1. Mg13Ni2Pb2 (I4/mmm, #139): r2SCAN cell volume V 719.4 Å³, number of atoms in the cell 34